DFT results

According to r2SCAN, PtInGa (Pnma) has a volume of the conventional unit cell (12 atoms) of 236.5 Å³.

According to PBEsol, Pt7Sb (Fm-3m) has a volume of the conventional unit cell of 500.7 Å³ and a number of atoms in the cell of 32.

At the HSE06+D3(BJ) level, HfTiSnS6 (R3) shows a volume of the conventional unit cell (hexagonal axes) of 553.8 Å³ and a number of atoms in the cell of 27.

According to LDA, TlCu3S2 (C2/m) has a volume of the conventional unit cell (Z = 4) of 396.6 Å³.

At the TPSS level, rutile MoO2 (P42/mnm) shows a volume of the conventional unit cell (6 atoms) of 66.64 Å³.

According to SevenNet-0 (machine-learned potential), AuCu3-type MgPd3 has a volume of the conventional unit cell of 62.95 Å³ and a number of atoms in the cell of 4.

According to r²SCAN+D4, AlB2As3 (P63mc) has a volume of the conventional unit cell (Z = 2) of 197.2 Å³.

According to PET-OMat-S+D3(BJ) (machine-learned potential), Al3B2As5 (Imm2) has a volume of the conventional unit cell of 376.3 Å³, a number of formula units Z of 2 and a volume per atom of 18.82 Å³.

According to r2SCAN, V2ZrN (Cmmm) has a volume of the conventional unit cell (8 atoms) of 106.8 Å³ and a volume per atom of 13.36 Å³.

According to mBEEF, MgYPd5P2 (P4/mmm) has a volume of the conventional unit cell (Z = 1) of 140.0 Å³.

According to PBEsol, CuAl (P2/m) has a volume of the conventional unit cell of 26.04 Å³, a number of atoms in the cell of 2 and a volume per atom of 13.02 Å³.

At the PET-OMAD-S (machine-learned potential) level, CsSnSe3 (P-1) shows a volume of the conventional unit cell (10 atoms) of 348.8 Å³.